formula, space group, case, method, remark, result
ScZr, "Pmmn, No. 59", -, r2SCAN, -, mean Bader basin volume V_Bader of Sc 15.8 Å3; mean Bader basin volume V_Bader of Zr 32.2 Å3
TiRu in contact with Ge (111), -, -, r2SCAN with HSE06 band edges, this method failed its lab check, n-type Schottky barrier 0.53 eV; p-type Schottky barrier 0.12 eV
BaSr3Ga2Nb2O12, "P42/mcm, No. 132", -, r2SCAN, -, bulk modulus B0 177 GPa
La3FeSb, "Pm-3m, No. 221", -, r2SCAN+rVV10, -, La-site Vzz 19.4 ×10²¹ V/m²; quadrupole asymmetry parameter for lanthanum 0.00; magnitude of the La quadrupole coupling constant 96.8 MHz; max. NQR freq. (La) 20.7 MHz; Fe-site Vzz 0.00 ×10²¹ V/m²; Sb-site Vzz 0.00 ×10²¹ V/m²
primitive tetragonal YRh4B4, -, "V_Y⁰ center, Y-rich", r2SCAN, -, formation enthalpy 4.3 eV
FeCo5, "P-3m1, No. 164", -, r2SCAN, -, Fe-site Vzz 0.73 ×10²¹ V/m²; quadrupole asymmetry parameter for iron 0.00
ScZrRhCu, "F-43m, No. 216", at 3 GPa, LDA, -, atomic volume 16 Å3/atom
Ga3In4As4Sb3, "R3m, No. 160", at 6 GPa, PET-OMat-S+D3(BJ) (machine-learned potential), -, atomic volume 26 Å3/atom
NbRhPt3, -, "film with its surfaces parallel to the (001) planes, about 8 Å thick ({110} on the underlying tetragonal axes)", HSE06, -, work function 4.9 eV
PrOBr (praseodymium oxide bromide), "P4/nmm, No. 129", "Mg_Pr center, in the growth that favours it most", r2SCAN+rVV10 with HSE06 band edges, -, energy of defect formation with the Fermi level at the gap centre 0.96 eV
ScTaFeRu, "P4mm, No. 99", -, r2SCAN, -, reflection dip wavelength λ_dip 580 nm; reflectivity at the dip wavelength 50 %
IrIn6, "P4/mmm, No. 123", at 4 GPa, r2SCAN, -, min. optical phonon freq. at Γ (imag. as negative) 31.21 cm^-1
Ru4Al3B2, "P4/mmm, No. 123", "(100) surface, terminated by Al over 2 B", r2SCAN, -, work function 4.0 eV
Ba3CaMg5Bi6, P31m, (11-22) surface, r2SCAN, -, E_surf 0.5 J/m²
Nb12Zn3Al, "Pmmm, No. 47", -, r2SCAN, -, D(EF) 1.01 per eV per atom
CaF2 (calcium difluoride), "Fm-3m, No. 225", "diffusion of interstitial Na, fluorite-type, charge state +1", HSE06, -, energy barrier for three-dimensional migration 2.49 eV
MgBeSe2, I-42d, electrons, r2SCAN with spin–orbit coupling, -, thermoelectric power (TEP) at 600 K with doping of 1e+18 per cubic centimetre -464 uV/K; thermoelectric power (TEP) at 600 K with doping of 1e+19 per cubic centimetre -270 uV/K; thermoelectric power (TEP) at 600 K with doping of 1e+20 per cubic centimetre -108 uV/K
cubic calcium titanium oxide, "Pm-3m, No. 221", -, rigid-ion Morse (force field), -, min. optical phonon freq. at Γ (imag. as negative) 129.5 cm^-1
Mn2CoPo3, "Cmc21, No. 36", -, r2SCAN, -, total magnetic moment per atom 0.0 Bohr magnetons per atom
HfW3Fe8, P3m1, -, r2SCAN with spin–orbit coupling, -, spin magnetization 1.44 T
Fe4Zn9, I-43m, -, r2SCAN, -, shortest Fe–Fe distance 2.46 Å; shortest Zn–Zn distance 2.54 Å; first-neighbor distance r(Fe–Zn) 2.56 Å
Pb (001) deposited on HfO2 (111) (baddeleyite structure), -, -, r2SCAN+rVV10 with HSE06 band edges, -, n-type Schottky barrier 1.49 eV
TlF, Pbcm, -, r2SCAN+rVV10, -, vibrational free energy F_vib at T = 50 K 20 meV atom⁻¹; vibrational free energy F_vib at T = 100 K 12 meV atom⁻¹; vibrational free energy F_vib at T = 200 K -18 meV atom⁻¹; vibrational free energy F_vib at T = 298 K -60 meV atom⁻¹; vibrational free energy F_vib at T = 600 K -231 meV atom⁻¹; vibrational free energy F_vib at T = 1000 K -518 meV atom⁻¹
Ca2Ni4Ge3P, P-4m2, -, r2SCAN, -, mean Bader basin volume V_Bader of Ca 12.8 Å3; mean Bader basin volume V_Bader of Ni 14.5 Å3; mean Bader basin volume V_Bader of Ge 18.6 Å3; mean Bader basin volume V_Bader of P 18.2 Å3
Cu2O(SeO3) (copper oxoselenite), "Cc, No. 9", -, r2SCAN+U+rVV10, -, atomic volume 12 Å3/atom
Cs2IrI2Cl4, "I4/mmm, No. 139", -, r2SCAN+rVV10, -, total magnetic moment per atom 0.1 Bohr magnetons per atom
LiTaTeO6, R3, -, r2SCAN, -, vibrational free energy F_vib at T = 50 K 74 meV atom⁻¹; vibrational free energy F_vib at T = 100 K 73 meV atom⁻¹; vibrational free energy F_vib at T = 200 K 66 meV atom⁻¹; vibrational free energy F_vib at T = 298 K 53 meV atom⁻¹; vibrational free energy F_vib at T = 600 K -24 meV atom⁻¹; vibrational free energy F_vib at T = 1000 K -181 meV atom⁻¹
Sr3Ge2N2, "P21/m, No. 11", p-type carriers, r2SCAN with spin–orbit coupling, "The undoped crystal's own electrons and holes change the coefficient by 10 μV/K or more up to 10²¹ per cm³ at 300 K, up to 10²¹ at 600 K and up to 10²¹ at 900 K, and the second set's often at heavier doping and lower temperature too. Those values, of which some even have their sign reversed, hang on the overlap, and on giving electrons and holes the same relaxation time. r2SCAN can close a real gap. HSE06 gives these bands no gap", thermoelectric power (TEP) at 300 K with doping of 1e+18 per cubic centimetre -3 uV/K; thermoelectric power (TEP) at 300 K with doping of 1e+19 per cubic centimetre -3 uV/K; thermoelectric power (TEP) at 300 K with doping of 1e+20 per cubic centimetre -3 uV/K; thermoelectric power (TEP) at 300 K with doping of 1e+21 per cubic centimetre -6 uV/K
SrBe3O4, P-62c, -, HSE06, -, computed smallest direct gap 5.72 eV
B2NAs, P-4m2, at 2.5 GPa, r2SCAN, -, min. optical phonon freq. at Γ (imag. as negative) 325.0 cm^-1
Ag2TiTeO6, R3, -, r2SCAN, -, powder SHG coefficient 6.11 pm/V; largest second-harmonic generation d coefficient for all-parallel polarisations 8.03 pm/V; Miller δ 0.087 pm/V
"Sn impurity on a mixed (Ge,Si) site at the interface between PtSi(110) and Si0.5Ge0.5(111)", -, 1.25×10¹⁴ per cm², r2SCAN, an idealized interface; this method failed its lab check, "energy at the Si site in bulk Si0.5Ge0.5 relative to the main interface site 0.40 eV; energy at the Ge site in bulk Si0.5Ge0.5 relative to the main interface site 0.43 eV; energy at the Si site in the sixth atomic layer of Si0.5Ge0.5 relative to the main interface site 0.37 eV; relative energy ΔE at the substitutional Si site in the third atomic layer of Si0.5Ge0.5 (main interface site taken as zero) 0.21 eV; energy difference ΔE for Ge-site substitution in the first Si0.5Ge0.5 atomic layer, measured from the main interface site 0.16 eV; energy difference ΔE for Si-site substitution in the first Si0.5Ge0.5 atomic layer, measured from the main interface site 0.12 eV"